Calculated properties

Formula & Space group & Method & 44 component of the elastic stiffness tensor in Voigt notation [GPa] & 55 component of the elastic stiffness tensor in Voigt notation [GPa] & 66 component of the elastic stiffness tensor in Voigt notation [GPa] \\
\hline
orthorhombic In5As3Se3 & Pmm2 & r2SCAN+rVV10 & 19.8 & 27.1 & 6.4 \\